First-principles data

With SevenNet-0+D3(BJ) (machine-learned potential), we obtain for Pb3SnTi2O9 (Cmmm, #65) a min. optical phonon freq. at Γ (imag. as negative) of -176.6 cm⁻¹. With EAM (force field), we obtain for hcp Ag (P63/mmc) (+3% uniaxial strain along [1-100], other dimensions held) a min. optical phonon freq. at Γ (imag. as negative) of 73.91 cm⁻¹. Calculations on PdAgSn2 (P-3m1) with r2SCAN meta-GGA yield a min. optical phonon freq. at Γ (imag. as negative) of 84.76 cm⁻¹. With DFT (PBEsol), we obtain for CdZnS2 (P-4m2, #115) a min. optical phonon freq. at Γ (imag. as negative) of 61.84 cm⁻¹, a Tr(κ_L)/3 at room temperature of 13.94 W m-1 K-1, a lattice thermal conductivity κ_⊥ (normal to c) at room temperature of 14.26 W m-1 K-1 and an average lattice thermal conductivity of the isotopically pure crystal at room temperature of 14.92 W m-1 K-1. Calculations on löllingite (FeAs2) with DFT (PBEsol) yield a min. optical phonon freq. at Γ (imag. as negative) of 128.5 cm⁻¹, a Tr(κ_L)/3 at room temperature of 37.75 W m-1 K-1 and an average lattice thermal conductivity of the isotopically pure crystal at room temperature of 37.97 W m-1 K-1. Calculations on TiSiC2 (P3m1, #156) with PET-OMAD-S (machine-learned potential) yield a min. optical phonon freq. at Γ (imag. as negative) of 192.5 cm⁻¹. Calculations on B2 AuZn (+1% axial strain in the [111] direction) with DFT (PBE) yield a min. optical phonon freq. at Γ (imag. as negative) of 145.8 cm⁻¹. With DFT (PBEsol), we obtain for InGaO2 (R-3m, #166) a min. optical phonon freq. at Γ (imag. as negative) of 59.41 cm⁻¹. Calculations on BeZnS2 (P-4m2, #115) with PET-OMat-S (machine-learned potential) yield a min. optical phonon freq. at Γ (imag. as negative) of 144.7 cm⁻¹. With PET-MAD-S 1.6+D3(BJ) (machine-learned potential), we obtain for AlBNP (P3m1) (-1% uniaxial strain along [1-100]) a min. optical phonon freq. at Γ (imag. as negative) of 196.5 cm⁻¹. With PET-MAD-S 1.6 (machine-learned potential), we obtain for TiTaRhAl (P4mm, #99) a min. optical phonon freq. at Γ (imag. as negative) of 105.1 cm⁻¹. Calculations on L12 ScGa3 (Pm-3m) (-1.5% biaxial strain in the (111) plane) with DFT (PBE) yield a min. optical phonon freq. at Γ (imag. as negative) of 128.0 cm⁻¹.